Simulation summary

hcp technetium, (0001) surface / PBE / E_surf: 2.25 J/m^2
orthorhombic ZnBe4O5 (space group Cmc21) / r2SCAN / V/N: 7.7 Å^3/atom